SevenNet-l3i5 (machine-learned potential) run on AcRb2Te4Y in P2/m finished: unit cell volume (8 atoms) = 332.6 Å³
DFT-r2SCAN run on Bi2SeSr4 in I-42d finished: conventional cell volume (Z = 4) = 991.5 Å³
DFT-r2SCAN run on Ag5SbY6 in Immm finished: cell volume V (24 atoms) = 585.6 Å³
DFT-r2SCAN run on Ni2Al2Si in P-3m1 finished: unit cell volume = 64.60 Å³, number of atoms in the cell = 5
DFT-r2SCAN run on CaTl2 in P6_3/mmc finished: conventional cell volume = 173.5 Å³, number of formula units Z = 2, volume per atom = 28.92 Å³
SevenNet-l3i5+D3(BJ) (machine-learned potential) run on LuO3Y in P3m1 finished: cell volume V (Z = 1) = 65.21 Å³
r2SCAN+U run on LaMoO4 in Cmcm finished: cell volume V = 366.0 Å³, number of atoms in the cell = 24
PET-OMAD-S (machine-learned potential) run on AlNi in P2_13 finished: unit cell volume = 95.97 Å³, number of formula units Z = 4
DFT-PBEsol run on Fe14CoPt in I4/mmm finished: unit cell volume (Z = 2) = 364.5 Å³
r2SCAN+rVV10 run on CdCl8Cs3K3 in R-3m finished: volume of the unit cell (hexagonal axes, Z = 3) = 1620 Å³
DFT-PBE run on NbSi8TaTi6 in Fmmm finished: unit cell volume = 962.5 Å³, number of formula units Z = 4
r2SCAN+U run on Co3NiO4 in Pm-3m finished: cell volume V = 76.40 Å³, number of formula units Z = 1
DFT-HSE06 run on Co3GeNiSi3Ti2 in P1 finished: cell volume = 126.8 Å³, number of formula units Z = 1
r2SCAN+rVV10 run on BrHPb in P4/nmm finished: unit cell volume (6 atoms) = 125.5 Å³
DFT (LDA) run on Ag2BiCo in Fm-3m finished: volume of the conventional unit cell (16 atoms) = 279.4 Å³
HSE06+D3 run on B2S2SeTe in P-1 finished: cell volume V (12 atoms) = 317.2 Å³